Simulation summary

crystal & space group & theory & result \\
\hline
Au$_{2}$Cu$_{5}$ & C2/m & DFT (r2SCAN) & energy above hull 10 meV/atom; cohesive energy 3.79 eV/atom; states at Fermi level 0.28 per eV per atom; unenhanced Sommerfeld coefficient 4.55 mJ/(mol K²); density 12.7 g/cm³; formation energy with spin-orbit coupling -0.045 eV/atom \\
Cu$_{2}$Ni$_{3}$Lu & P6/mmm & PBEsol+DMFT & electronic heat capacity coefficient γ 15.672 mJ/(mol K²) \\